First-principles data

Mo3NiB3 (space group Cmcm); r2SCAN meta-GGA; mean Bader effective charge QB of Mo: 0.82 e; mean Bader effective charge QB of Ni: -0.28 e; mean Bader effective charge QB of B: -0.72 e
orthorhombic BaSrCuSi3 (space group Fmmm, orthorhombic); r2SCAN meta-GGA; mean Bader effective charge QB of Ba: 1.22 e; mean Bader effective charge QB of Sr: 1.37 e; mean Bader effective charge QB of Cu: -0.41 e; mean Bader effective charge QB of Si: -0.73 e